Calculated properties

MoNb$_8$ in I4/mmm
functional: r2SCAN
Mo-site V$_{zz}$: 0.14 ×10²¹ V/m²
η of the EFG at Mo: 0.00
absolute value of eQV_zz/h at the molybdenum nucleus: 0.075 MHz
maximum molybdenum nuclear quadrupole resonance (NQR) frequency: 0.023 MHz

Al$_8$CuO$_{48}$Y$_{23}$ in P1
functional: r2SCAN
formation enthalpy: -3.63 eV per atom

AsCsGaSb$_3$ in Pnma
functional: r2SCAN+rVV10
modulus of rigidity: 20 GPa
Young's modulus (Y): 48 GPa

FeIrMnV in F$\bar{4}$3m
functional: r2SCAN+SOC
V orbital moment for magnetization along the a axis: -0.027 μB
Mn orbital moment for magnetization along the a axis: 0.034 μB
Fe orbital moment for magnetization along the a axis: 0.034 μB
Ir orbital moment for magnetization along the a axis: 0.032 μB

Pd2SbTe2 in P63/mmc
functional: r2SCAN+rVV10
formation enthalpy: -0.39 eV per atom

Tl2CeSe3 in P21/m, #11
functional: HSE06
calculated smallest direct gap: 1.13 eV

La2Rh4GaGe3 in P-4m2
functional: r2SCAN
elastic constant C$_{11}$: 185 GPa
elastic constant C$_{12}$: 112 GPa
elastic constant C$_{13}$: 117 GPa
elastic constant C$_{33}$: 183 GPa
elastic constant C$_{44}$: 50.1 GPa
elastic constant C$_{66}$: 33.2 GPa

orthorhombic Bi$_2$S$_3$, neutral bismuth monovacancy, Wyckoff 4c, x = 0.01, y = 0.25, z = 0.17, bismuth-rich
functional: r2SCAN+rVV10
defect formation energy without geometry optimisation: 4.92 eV
change in total magnetization: 1 μB

F$_3$MoNa$_3$O$_3$ in R3
functional: HSE06+BSE
ground-state direct-exciton binding energy: 3.562 eV
E$_{opt}$ (first bright exciton): 3.648 eV

Co$_3$Ni$_2$Pt$_2$ in C2/m
functional: r2SCAN
elastic constant C$_{11}$: 359 GPa
elastic constant C$_{12}$: 194 GPa
elastic constant C$_{13}$: 133 GPa
elastic constant C$_{22}$: 273 GPa
elastic constant C$_{23}$: 190 GPa
elastic constant C$_{33}$: 325 GPa

IrRuZn in I4mm
functional: r2SCAN
density of states at the Fermi energy including spin-orbit interaction: 0.68 per eV per atom
cohesive energy E$_c$ including the spin-orbit interaction: 4.74 eV per atom

NpHI6 in C2/m
functional: r2SCAN+rVV10
calculated smallest direct gap: 0.38 eV
bandgap calculated with spin–orbit coupling (SOC): 0.39 eV